Computed values

LaAlTe2 (Pm), -2.4% strain applied along the [001] axis by hybrid DFT (HSE06) => lowest optical-branch frequency at the BZ center (negative for an imaginary mode) 76.23 cm⁻¹
Mg2ZrIn4Sn (I4/mmm) by DFT (r2SCAN) => volume-normalised absorption cross-section of a small spherical particle in water over 400–700 nm 9.7 μm²/μm³, volume-normalised absorption cross-section of a small spherical particle in water over 700–1350 nm 2.9 μm²/μm³
NiHf2S4 (C2/m) by hybrid DFT (HSE06) => calculated electronic band gap 0.00 eV
Na2MgBr4 (Cmmm) by r2SCAN+rVV10 => dNN(Mg–Br) 2.68 Å, dNN(Na–Br) 2.90 Å